{"compound": "Ce3InC", "space_group": "Pm-3m", "method": "r²SCAN", "mean Bader basin volume (Ce) [Å³]": 23.7, "mean Bader basin volume (In) [Å³]": 41.6, "mean Bader basin volume (C) [Å³]": 15.8}
{"compound": "LiYS2", "space_group": "I41/amd", "method": "HSE06", "theoretical band gap [eV]": 2.96}